| Formula | Space group | Case | Functional | Result |
|---|---|---|---|---|
| vacancy-ordered double perovskite Cs2SnCl6 | Fm-3m | at 3 GPa | DFT-PBEsol | electron effective mass 0.41 m_e |
| BiTh3Se4Br | No. 6 | - | HSEsol | calculated direct band gap 0.54 eV; density 9.16 g/cm³; decomposition energy (negative if stable) 61 meV/atom |
| HP2O2F3 | P1 | - | r2SCAN+D4 | density 2.26 g/cm³; decomposition energy (negative if stable) 144 meV/atom |
| Nb2HfCN2 | No. 139 | - | DFT (LDA) | near-Fermi-level density of states (DOS, window half-width ≈ 0.2 eV) 0.388 states/eV per atom |
| Rb2FCl | No. 127 | - | SevenNet-0 (machine-learned potential) | G_VRH 4.67 GPa; Hill Young's modulus EH 12.70 GPa; elastic modulus C11 30.95 GPa; elastic modulus C12 6.10 GPa; elastic modulus C13 4.49 GPa; elastic modulus C33 44.07 GPa |
| Ru2TiAl | No. 123 | - | MACE-MPA-0 (machine-learned potential) | mixing enthalpy with respect to Pm-3m RuAl and Pm-3m RuTi -41.30 meV/atom |
| CuCoMnF6 | P1 | - | r2SCAN+U | maximum local magnetic moment 4.18 μ_B; saturation magnetisation μ_0M_s 0.74 T; E(lowest non-FM order) − E(FM) -31 meV per magnetic atom |
| PbPtO3 | No. 62 | - | DFT (r2SCAN) | density 10.84 g/cm³; decomposition energy (negative if stable) 40 meV/atom; cohesive energy Ec 4.28 eV/atom |